Calculated properties

formula & space group & functional & remark & result \\
\hline
Ba$_2$AgInTe$_5$ & Cmc2$_1$ & r2SCAN+rVV10 & - & unit cell volume 1337 Å³; number of formula units Z 4 \\
triuranium octaoxide (U$_3$O$_8$) & Cmmm & HSE06 & - & unit cell volume 331.9 Å³; number of atoms in the cell 22 \\
Ni4Si & P4/nmm & MACE-MPA-0 (machine-learned potential) & - & unit cell volume 118.4 Å³; number of formula units Z 2 \\
Sn2PbSi & R3m & PET-OMat-S (machine-learned potential) & - & unit cell volume (hexagonal axes) 407.4 Å³; number of atoms in the cell 12 \\
SrVZnF$_6$ & P312 & r2SCAN & - & unit cell volume 130.2 Å³; number of atoms in the cell 9; volume per atom 14.47 Å³ \\
PtSe & Fm-3m & BEEF-vdW & - & unit cell volume (8 atoms) 151.9 Å³; volume per atom 18.98 Å³ \\
Sc$_2$Fe$_4$SiGeC$_2$ & Amm2 & SevenNet-l3i5 (machine-learned potential) & - & unit cell volume 251.8 Å³; number of formula units Z 2 \\
LiCd2GaS4 & I-42m & r2SCAN & - & unit cell volume 364.5 Å³; number of formula units Z 2; volume per atom 22.78 Å³ \\
Au$_2$AgSn$_4$ & R$\bar{3}$m & r2SCAN & - & unit cell volume (hexagonal axes) 504.8 Å³; number of atoms in the cell 21 \\
TiRhPt & P63/mmc & PET-MAD-S 1.6 (machine-learned potential) & - & unit cell volume 88.55 Å³; number of formula units Z 2; volume per atom 14.76 Å³ \\
hafnium orthosilicate (HfSiO$_4$) & P$\bar{4}$m2 & PET-OMAD-S (machine-learned potential) & - & unit cell volume (6 atoms) 59.78 Å³; volume per atom 9.963 Å³ \\
bcc magnesium metal & - & SevenNet-0 (machine-learned potential) & - & unit cell volume 45.58 Å³; number of atoms in the cell 2 \\
CdSnI4 & P-3m1 & r2SCAN+rVV10 & - & unit cell volume 228.3 Å³; number of atoms in the cell 6 \\
hafnium tetrachloride (HfCl$_4$) & P2/c & PET-MAD-S 1.6+D3(BJ) (machine-learned potential) & - & unit cell volume (10 atoms) 272.2 Å³ \\
TaMn2B4 & Immm & r2SCAN & - & unit cell volume 123.6 Å³; number of formula units Z 2; volume per atom 8.830 Å³ \\
MnCo2Sn & P4/mmm & HSEsol & doubtful & unit cell volume (4 atoms) 54.71 Å³ \\
TaCu & P4/nmm & PET-OMat-S (machine-learned potential) & - & unit cell volume (4 atoms) 61.38 Å³ \\
Sc$_3$O$_4$F & Cmc2$_1$ & r2SCAN & - & unit cell volume (32 atoms) 427.8 Å³; volume per atom 13.37 Å³ \\
orthorhombic gadolinium orthoferrite & - & r2SCAN0 & - & unit cell volume 227.2 Å³; number of formula units Z 4 \\
Sc$_4$GeS$_3$ & I4/mmm & r2SCAN & - & unit cell volume (Z = 2) 297.3 Å³ \\
CaRuSiSe5 & Pca21 & r2SCAN & - & unit cell volume (64 atoms) 1516 Å³ \\
Li$_2$ZnSiS$_2$Se$_2$ & C2 & HSE06 & - & unit cell volume (16 atoms) 332.2 Å³ \\
CuAuSn6 & R-3 & HISS & - & unit cell volume (hexagonal axes, Z = 3) 579.9 Å³; volume per atom 24.16 Å³ \\
Ba2VSe4 & P21/m & r2SCAN & - & unit cell volume 435.3 Å³; number of formula units Z 2 \\